First-principles data

Within DFT (r2SCAN), Pd3S2 (space group R32) is found to have a formation energy of -0.3 eV per atom.